Simulation summary

With r2SCAN, we obtain for orthorhombic Au<sub>6</sub>Cu<sub>5</sub>Mg [Immm] an intensity reflection coefficient at 450 nm of 50 %, an intensity reflection coefficient at 550 nm of 64 %, an intensity reflection coefficient at 633 nm of 79 % and an intensity reflection coefficient at 650 nm of 82 %.